Q: What does a dielectric-dependent hybrid + spin-orbit coupling give for the Na₀.₅K₀.₅NbO₃–BaTi₀.₅Sn₀.₅O₃ heterointerface on a (001) SrSnO₃ substrate (remark: this method failed a lab check: barrier for electrons)?
A: The conduction band lineup (BaTi0.5Sn0.5O3 measured from Na0.5K0.5NbO3) is 1.61 eV.

Task: estimate the HSE06 + spin-orbit coupling result for the In₀.₂₅Al₀.₀₆₂₅Ga₀.₆₈₇₅P–AlP₀.₃₇₅As₀.₆₂₅ heterointerface on a (001) GaP₀.₉₃₇₅Sb₀.₀₆₂₅ substrate.
Answer: conduction band lineup (AlP0.375As0.625 measured from In0.25Al0.0625Ga0.6875P) -0.423 eV, valence band lineup (In0.25Al0.0625Ga0.6875P measured from AlP0.375As0.625) 0.174 eV, computed energy gap of In₀.₂₅Al₀.₀₆₂₅Ga₀.₆₈₇₅P 2.094 eV and computed energy gap of AlP0.375As0.625 1.845 eV